DFT results

Q: What does revTPSS give for L12 Ni3Ge?
A: The unit cell volume is 43.25 Å³ and the number of formula units Z is 1.

Q: What does PBEsol give for La3TaO7 [C2221]?
A: The unit cell volume (Z = 4) is 655.2 Å³.

Task: estimate the MACE-MPA-0 (machine-learned potential) result for Ga2AlP3 [P3m1].
Answer: unit cell volume (Z = 2) 251.5 Å³

Task: estimate the PET-OMat-S (machine-learned potential) result for GeSi5 [I-4m2].
Answer: unit cell volume 250.6 Å³ and number of atoms in the cell 12

Task: estimate the PBE result for rock-salt NaCl [Fm-3m].
Answer: unit cell volume (Z = 4) 184.8 Å³

Q: What does PBE give for CdMnTe2 [P-4m2]?
A: The unit cell volume is 133.7 Å³ and the number of atoms in the cell is 4.

Task: estimate the r²SCAN result for VW2Ge3Si3 [I4mm].
Answer: unit cell volume 251.9 Å³ and number of formula units Z 2

Q: What does r²SCAN give for TbS2 [P21/c]?
A: The unit cell volume is 243.6 Å³ and the number of formula units Z is 4.